First-principles data

With EAM (force field), we obtain for Ta7Pt in No. 139 (uniaxial [100] strain of -1%) a lowest optical phonon at the zone centre (negative if imaginary) of 82.26 cm⁻¹.
With GGA-PBEsol, we obtain for Mg3Cu2In in No. 123 ((001) in-plane biaxial strain of +1.5%, no out-of-plane cell relaxation) a lowest optical phonon at the zone centre (negative if imaginary) of 54.96 cm⁻¹.
Calculations on Hf4S2Se5Te in P3m1 with rVV10 yield a lowest optical phonon at the zone centre (negative if imaginary) of 14.46 cm⁻¹.
With WC, we obtain for CsK2I3 in No. 164 a lowest optical phonon at the zone centre (negative if imaginary) of 36.48 cm⁻¹.
With PET-OMat-S (machine-learned potential), we obtain for Sc2Ni2Ga in No. 71 (in the Sc2Ni2Si lattice) a lowest optical phonon at the zone centre (negative if imaginary) of 100.9 cm⁻¹.
Calculations on HfSeH2 in No. 31 (uniaxial [100] strain of +1%) with r²SCAN yield a lowest optical phonon at the zone centre (negative if imaginary) of 70.29 cm⁻¹.
With GGA-PBEsol, we obtain for YSbO3 in No. 160 (under 1.5 GPa) a lowest optical phonon at the zone centre (negative if imaginary) of 129.1 cm⁻¹, a mean electronic relative permittivity of 4.148, a long-wavelength refractive index (mean over directions) of 2.037 and a birefringence (extraordinary less ordinary index) of -0.080.
With MACE-MPA-0 (machine-learned potential), we obtain for Na4IrO4 in No. 12 a lowest optical phonon at the zone centre (negative if imaginary) of 88.07 cm⁻¹.
With rVV10, we obtain for PdTeSe in No. 14 (uniaxial [010] strain of +0.8%) a lowest optical phonon at the zone centre (negative if imaginary) of 51.88 cm⁻¹.
With MACE-MPA-0 (machine-learned potential), we obtain for CrB4 (chromium tetraboride) in No. 71 (+1.6% [100] uniaxial strain, lateral dimensions fixed) a lowest optical phonon at the zone centre (negative if imaginary) of 360.0 cm⁻¹.
With HSE, we obtain for Li3Cl2At in No. 44 a lowest optical phonon at the zone centre (negative if imaginary) of 58.98 cm⁻¹.
With PET-OMat-S (machine-learned potential), we obtain for SrLaPd2Sb2 in No. 164 a lowest optical phonon at the zone centre (negative if imaginary) of 46.38 cm⁻¹.
Calculations on Rb2TaMnF6 in No. 225 with GGA-PBEsol yield a lowest optical phonon at the zone centre (negative if imaginary) of 42.41 cm⁻¹.
Calculations on SrAg2Al3 in No. 191 with SG4 yield a lowest optical phonon at the zone centre (negative if imaginary) of 98.88 cm⁻¹.
Calculations on WMo2Ru3 in No. 187 with PET-OMat-S (machine-learned potential) yield a lowest optical phonon at the zone centre (negative if imaginary) of 52.76 cm⁻¹.
Calculations on Cs2AgCl7 in No. 139 with r²SCAN yield a lowest optical phonon at the zone centre (negative if imaginary) of 36.00 cm⁻¹.